r2SCAN predicts that Ba$_7$Ru$_4$O$_{15}$Br$_2$ [R$\bar{3}$m] has a T$_{MF}$ of 504 K.
r2SCAN+rVV10 with HSE06 band edges gives cubic SrS(100) with a tetragonal Ba$_3$In$_2$O$_6$(001) overlayer a hole barrier from Ba$_3$In$_2$O$_6$ into SrS of -1.39 eV and an electron barrier from SrS into Ba$_3$In$_2$O$_6$ of -2.69 eV.
rVV10 predicts that Sn$_3$TeSe$_8$ [R$\bar{3}$m] (+2.25% shear strain between [11-20] and [0001]) has a frequency of the lowest Γ-point optical mode (negative values denote imaginary frequencies) of 45.67 cm^-1.
r2SCAN+U predicts that Sr16RhV7O32 [P4/mmm] has a volume per atom of 13.3 A^3/atom.
PET-OMAD-S (machine-learned potential) gives In4Al2PAs5 [P3m1] a frequency of the lowest Γ-point optical mode (negative values denote imaginary frequencies) of 29.64 cm^-1.
r2SCAN predicts that TiNb2O7 [P1] has a volume per atom of 13.3 A^3/atom.
r2SCAN+rVV10 predicts that YIn$_{11}$N$_{12}$ [Pmc2$_1$] has a maximum directional lattice thermal conductivity at 300 K from the Boltzmann transport equation with r2SCAN of 61.84 W/m-K.
PBEsol predicts that YWN$_3$ [Pm] has a cell length a of 4.004 Å, a cell parameter along the b axis of 3.607 Å, a c of 5.534 Å, a crystallographic density D$_x$ of 6.993 g/cc, an average nearest-neighbor distance of 1.947 Å and a conventional unit cell angle β of 110.8 deg.